DFT results

RaSc2F8 (C2/m, No. 12) by r²SCAN -> mean atomic volume 12.7 Å³ per atom
Mn6RuPt (P4/mmm, No. 123) by r²SCAN -> mean atomic volume 14.1 Å³ per atom
TiNi4Zn2Ge (P4/mmm, No. 123) by AM05 -> density of states within about 0.2 eV of the Fermi energy 0.641 states/eV per atom
MnGa (P213), at 5 GPa by PBEsol+DMFT -> maximum long-time d-shell magnetic moment in the paramagnetic phase 2.669 μB, largest instantaneous d-shell magnetic moment 3.072 μB
CaCo2(PO4)2 (P-1, No. 2) by r²SCAN+U shifted to the HSE06 gap -> zero-frequency electronic refractive index 1.66, optical permittivity ε_opt 2.76, refractive index n (λ = 589 nm) 1.68, double refraction at long wavelengths 0.035, birefringence Δn at 589 nm 0.037, reciprocal dispersive power 56
CsYCrCl6 (C2) by r²SCAN+U+rVV10 -> net magnetic moment μ 0.44 μB per atom
ScPd2 (P6222, No. 180) by r²SCAN+rVV10 -> G 26 GPa, elastic modulus (E) 73 GPa
HfNiGe2 (Pmn21, No. 31), +1.5% biaxial strain in the (100) plane by r²SCAN -> cell length a 3.841 angstrom, unit cell dimension b 6.160 angstrom, length of lattice vector c 5.520 angstrom, mass density 9.724 g/cm^3, mean nearest-neighbor separation 2.466 angstrom, distance from germanium to the closest atom in its first coordination shell 2.371 angstrom
NaCdP (P-6m2, No. 187) by r²SCAN -> theoretical direct gap Eg,dir 0.532 eV
FeOTe (Pmma, No. 51) by r²SCAN+rVV10 -> G 49.5 GPa, elastic modulus (E) 128 GPa, negative ratio of transverse to axial strain 0.29, mass density 6.60 g/cm^3, bulk modulus 84.7 GPa, universal anisotropy index A^U 2.8
BeZn4S5 (R3m, No. 160) by r²SCAN -> hole conductivity effective mass (directional harmonic mean) 0.457 mₑ
MnGaGe (P4/nmm, No. 129), -2.4% uniaxial strain along [100], other dimensions held by r²SCAN -> lowest Γ-point phonon frequency excluding acoustic modes (imaginary reported as negative) 90.01 cm-1
Sc3GaO6 (R-3, No. 148), at 600 K by r²SCAN -> phonon thermal conductivity in the a direction inside one 100 nm grain 5.0 W/(m·K), κL ∥ b (within one 100 nm grain) 5.0 W/(m·K), c-axis lattice thermal conductivity of a single 100 nm grain 4.4 W/(m·K)
cobalt aluminide (110) on top of zirconia (101) (tetragonal zirconia type) by r²SCAN+rVV10 (remark: this method failed a lab check: a work of adhesion's change between two substrates) -> work of separation W_sep 1.35 J/m², W_adh (upper limit 2 × metal surface energy) 1.35 J/m², contact angle 120 degrees
layered LiCoO2 (R-3m), at 600 K by r²SCAN+U -> 100 × F_cubic/F_harmonic at classical thermal displacements 20, four-phonon scattering as a percentage of all scattering of heat-carrying phonons 25, off-diagonal contribution to lattice thermal conductivity in percent 3
Sr7Cu8FeO16 (Fmm2) by r²SCAN+U -> incompressibility 109 GPa
V5Rh6Ge (Immm, No. 71) by r²SCAN -> incompressibility 226 GPa
Na4MnCl6F (I-4m2, No. 119) by r²SCAN+U+rVV10 -> mass density 2.16 g/cm^3
VPd2Cu (P4/mmm) by SevenNet-l3i5 (machine-learned potential) (remark: without LO-TO splitting) -> highest Γ-point phonon frequency 270 cm-1
MgBr2·H2O (Pnma, No. 62) by r²SCAN+rVV10 -> distance between the nearest oxygen and hydrogen atoms 0.97 angstrom, distance between the nearest magnesium and oxygen atoms 2.00 angstrom, distance between the nearest hydrogen and bromine atoms 2.37 angstrom, distance between the nearest magnesium and bromine atoms 2.65 angstrom
BaTeSe2 (P4mm) by HSE06 -> theoretical energy band gap 0.00 eV
Sc3AuZn8 (R3m) by r²SCAN -> total DOS at the Fermi energy calculated with SOC 0.45 per eV per atom
1L MoSSe (S side down)/arsenic (0001) by r²SCAN+rVV10 -> ideal work of separation (unrelaxed) 0.278 J/m², interfacial spacing 3.318 angstrom, contact work function 4.359 eV, E_vac(with sheet) − E_vac(without sheet) -0.461 eV
TlBaYSi3O9 (P-1, No. 2), (010)-oriented surface by r²SCAN -> surface IP 6.25 eV